Computed values

r2SCAN predicts that Pt₂Ir₂Ba₂B [No. 44] has a volume of the unit cell (14 atoms) of 288.8 Å³. r2SCAN gives PdPt2As [Cmcm] a volume of the unit cell (Z = 4) of 257.1 Å³. SevenNet-0 (machine-learned potential) predicts that PdCo₂ [No. 71] (remark: doubtful: it relaxed to a cell whose proportions differ from the given one's by over 8%) has a volume of the unit cell of 77.03 Å³ and a number of formula units Z of 2. LDA predicts that BaAs [P-6m2] has a volume of the unit cell (4 atoms) of 136.2 Å³. r2SCAN gives 10H-ZnS [P63mc] a volume of the unit cell of 391.4 Å³ and a number of formula units Z of 10. r2SCAN predicts that KLaSe4 [P4/nbm] has a volume of the unit cell of 349.4 Å³, a number of formula units Z of 2 and a volume per atom of 29.12 Å³. r2SCAN predicts that In3GaGe4O14 [R-3m] has a volume of the unit cell (hexagonal axes) of 680.3 Å³, a number of formula units Z of 3 and a volume per atom of 10.31 Å³. PBEsol gives NaRb₅Se₃ [No. 189] a volume of the unit cell (Z = 1) of 358.7 Å³. PBEsol gives AlSb (aluminium antimonide) [No. 221] a volume of the unit cell (2 atoms) of 43.36 Å³. r2SCAN gives AlCo₈ [No. 139] a volume of the unit cell of 199.4 Å³ and a number of atoms in the cell of 18. rSCAN gives OsHf [No. 221] a volume of the unit cell of 34.10 Å³ and a number of atoms in the cell of 2. r²SCAN+rVV10 predicts that BiAl₂As [No. 122] has a volume of the unit cell (Z = 4) of 429.4 Å³ and a volume per atom of 26.84 Å³. PET-MAD-S 1.6 (machine-learned potential) gives HfMoSn [I4/mmm] a volume of the unit cell of 239.8 Å³ and a number of atoms in the cell of 12. HSE06 predicts that Ca₂H₃F [No. 26] has a volume of the unit cell (12 atoms) of 148.7 Å³. r2SCAN predicts that Sn₃Co₆V₂Ti [No. 71] has a volume of the unit cell (24 atoms) of 324.7 Å³. LDA gives chalcopyrite silver indium ditelluride a volume of the unit cell (Z = 4) of 513.4 Å³.